NaCaHgAlS₄ (Pc) | PBEsol | unit cell volume 350.1 Å³ | number of formula units Z 2
Ga₂AlBSb₄ (Pm) | MACE-MPA-0 (machine-learned potential) | volume of the unit cell (Z = 1) 214.0 Å³
TaRuCo₂ (P4/mmm) | r²SCAN | volume of the unit cell (4 atoms) 50.71 Å³ | volume per atom 12.68 Å³
SnSi₂Ge₆C (Cm) | PBEsol | unit cell volume (Z = 2) 413.4 Å³
W₆B₃C (Amm2) | MACE-MPA-0 (machine-learned potential) | conventional cell volume (20 atoms) 226.6 Å³ | volume per atom 11.33 Å³
rhombohedral PbZrO3 (R3m) | r²SCAN | conventional cell volume (hexagonal axes, Z = 3) 220.7 Å³
Ti₃SnH (Pm-3m) | PBEsol | cell volume (Z = 1) 70.21 Å³ | volume per atom 14.04 Å³
InScZnO₄ (R3m) | LDA | volume of the unit cell (hexagonal axes) 257.7 Å³ | number of atoms in the cell 21 | volume per atom 12.27 Å³
Pt₅CuAl₄ (P4/mmm) | BEEF-vdW | cell volume V (10 atoms) 146.8 Å³
Cd5MgS4Te2 (P3m1) | HISS | unit cell volume 331.7 Å³ | number of atoms in the cell 12
FeAs₂O (Pmc2₁) | r2SCAN+rVV10 | unit-cell volume 152.5 Å³ | number of formula units Z 2 | volume per atom 19.06 Å³
Hf₄C₂AsS (P-6m2) | PET-OMat-S (machine-learned potential) | cell volume V (8 atoms) 123.3 Å³
3R-MoS2 (R3m) | PBE+D3(BJ) | cell volume V (hexagonal axes, 9 atoms) 154.5 Å³
Ir₄Cu (I4/m) | r²SCAN | conventional cell volume (10 atoms) 137.5 Å³
Zr2VAg (P4/mmm) | MACE-MPA-0 (machine-learned potential) | unit cell volume 77.55 Å³ | number of atoms in the cell 4
IrNi₃CuAl₅ (P4mm) | r²SCAN | conventional cell volume (10 atoms) 123.3 Å³
ordered CuAlSi₀.₅Ge₀.₅Se₄ (C2) | PBEsol | volume of the unit cell (28 atoms) 640.3 Å³
ZrTiSnSe₆ (Cm) | PBE+D3(BJ) | unit cell volume (18 atoms) 427.8 Å³
Ca₂NiPtN (P4/mmm) | mBEEF | unit-cell volume (Z = 1) 88.95 Å³ | volume per atom 17.79 Å³
HfVO4 (P2/c) | r²SCAN | unit-cell volume 123.1 Å³ | number of formula units Z 2 | volume per atom 10.26 Å³
rock-salt AlP (Fm-3m) | HISS | cell volume V 126.1 Å³ | number of atoms in the cell 8 | volume per atom 15.77 Å³
SrHfCu4Al2 (P-6m2) | r²SCAN | volume of the unit cell 141.6 Å³ | number of formula units Z 1
α-vanadia | PBEsol | unit cell volume (14 atoms) 177.9 Å³
RbLiMgO2 (C2/m) | r²SCAN | cell volume V 277.8 Å³ | number of atoms in the cell 20 | volume per atom 13.89 Å³
BaBeSiO2F4 (P-1) | r²SCAN | volume of the unit cell 1032 Å³ | number of atoms in the cell 72
ordered Si₀.₇₅Ge₀.₂₅O₂ (R-3) | rigid-ion Morse (force field) | cell volume (hexagonal axes, 36 atoms) 296.9 Å³ | volume per atom 8.246 Å³
MgCdZn2O4 (I-4m2) | PBEsol | unit-cell volume (16 atoms) 168.9 Å³
Al₃GaN₂PSb (Amm2) | PET-OMat-S (machine-learned potential) | conventional cell volume 268.5 Å³ | number of atoms in the cell 16 | volume per atom 16.78 Å³
ScNi (Pm-3m) | PBE0 | volume of the conventional unit cell (Z = 1) 31.28 Å³ | volume per atom 15.64 Å³
Mg6BiSbN (F-43m) | PBEsol | volume of the unit cell 712.6 Å³ | number of atoms in the cell 36
NiAs-type lanthanum monoiodide | PBEsol | cell volume (4 atoms) 125.1 Å³ | volume per atom 31.27 Å³
LiTaRu2 (Fm-3m) | r²SCAN | unit cell volume 224.0 Å³ | number of atoms in the cell 16